rhombohedral Bi₂Se₃ (0001) with a tetragonal RbAgO (110) overlayer / r2SCAN+rVV10 / work of separation: 0.32 J/m² / shortest distance across: 3.21 Å / interface dipole: -1.58 eV
IrNiAsO₆ (P3̄1c) / r2SCAN+U / states at the Fermi level per eV per atom of its element (Ni 3d): 0.019 / states at the Fermi level per eV per atom of its element (Ir 5d): 0.63 / states at the Fermi level per eV per atom of its element (As 4s): 0.021 / states at the Fermi level per eV per atom of its element (As 4p): 0.011 / states at the Fermi level per eV per atom of its element (O 2p): 0.094
Sn₃CuLa₂ (Fmmm) / r2SCAN meta-GGA / electrons per atom (filled shells, Sn 5s): 1.3 / band centre from the Fermi level (filled shells, Sn 5s): -7.94 eV / electrons per atom (filled shells, Sn 5p): 2.9 / band centre from the Fermi level (filled shells, Sn 5p): -2.70 eV
UNI (P4/nmm), 2D form, 2 layers / LDA+U / surface ionization energy: 4.94 eV
C₈H₄O₄Sn (C2), conduction electrons / HSE06+SOC / highest power factor over relaxation time (300 K): 7.6 ×10¹⁰ W/(m K² s) / highest power factor over relaxation time (600 K): 12 ×10¹⁰ W/(m K² s) / highest power factor over relaxation time (900 K): 14 ×10¹⁰ W/(m K² s)
NiMg₅ (C2/m) / r2SCAN meta-GGA / volume: 19.2 Å³/atom
MgCaLiSiN₃ (C2/m), at 600 K / r2SCAN meta-GGA / cubic forces at classical thermal displacements percent of harmonic: 20 / four phonon percent of heat carrying phonons scattering: 18 / tunnelling percent of conductivity: 29
Sr3AlP3 (Cmce) / r2SCAN+rVV10 and r2SCAN / electron Frohlich coupling: 1.22 / electron polaron binding: 41 meV / electron polaron mass: 0.75 m_e / hole Frohlich coupling: 1.65 / hole polaron binding: 56 meV